Calculated properties

- Co5Mn4 (I4/mmm, No. 139): PET-OMat-S (machine-learned potential) unit cell volume (Z = 2) 211.7 Å³
- BiMgSbSc (P4/nmm, No. 129): PBE unit cell volume (8 atoms) 203.9 Å³
- K3P (Fm-3m, No. 225): SevenNet-l3i5 (machine-learned potential) unit cell volume (Z = 4) 510.9 Å³
- Sb2Se2Te (R3m, No. 160): PET-MAD-S 1.6+D3(BJ) (machine-learned potential) unit cell volume (hexagonal axes) 433.4 Å³, number of formula units Z 3
- ordered Mg0.5Hg0.5Se0.75Te0.25 (P3m1, No. 156): HSEsol unit cell volume (8 atoms) 229.8 Å³
- AgRu3 (I4/mmm): PET-OMat-S (machine-learned potential) unit cell volume (8 atoms) 116.5 Å³
- CuScSrTe3 (Cmcm, No. 63): HSE06 unit cell volume (Z = 4) 670.0 Å³, volume per atom 27.92 Å³
- Os2Re (Pnma, No. 62): r2SCAN unit cell volume (Z = 4) 170.5 Å³, volume per atom 14.21 Å³
- CoPO4·H2O (C2/c, No. 15): r²SCAN+U unit cell volume (Z = 4) 347.0 Å³, volume per atom 9.640 Å³
- Au5Mn2 (C2/m, No. 12): PBE unit cell volume (Z = 2) 238.6 Å³, volume per atom 17.04 Å³
- In2AlBAs4 (Amm2): HSE06 unit cell volume 366.6 Å³, number of formula units Z 2
- GaRuO4 (P21/c): r2SCAN unit cell volume 124.2 Å³, number of formula units Z 2
- Ga6LiSi (R-3m, No. 166): r²SCAN+rVV10 unit cell volume (hexagonal axes, Z = 6) 947.5 Å³
- MgSiSe3 (Cm): r2SCAN unit cell volume (10 atoms) 255.5 Å³
- CaLi4O3 (R-3m, No. 166): r2SCAN unit cell volume (hexagonal axes, Z = 3) 228.2 Å³, volume per atom 9.510 Å³
- Ag2Cu5 (I4/mmm): HSE06 unit cell volume 191.6 Å³, number of atoms in the cell 14
- AgCa5 (P4/mmm, No. 123): PET-OMAD-S (machine-learned potential) unit cell volume 209.6 Å³, number of formula units Z 1
- Cd12Mg17 (I-43m, No. 217): r2SCAN unit cell volume (58 atoms) 1281 Å³, volume per atom 22.09 Å³
- C9H18N4O2 (P-1, No. 2): r²SCAN+rVV10 unit cell volume 510.2 Å³, number of atoms in the cell 66
- CrBeB (Cmcm): PBE unit cell volume 102.6 Å³, number of formula units Z 4
- CdPd (P4/mmm, No. 123): r2SCAN unit cell volume 33.80 Å³, number of formula units Z 1
- Al2GeMgN4 (I-42m, No. 121): HSE06 unit cell volume (16 atoms) 176.0 Å³
- PRhTa (Pnma, No. 62): r²SCAN+rVV10 unit cell volume (12 atoms) 167.5 Å³
- BaNbO6Ta (P-3, No. 147): r²SCANh unit cell volume 280.8 Å³, number of atoms in the cell 18, volume per atom 15.60 Å³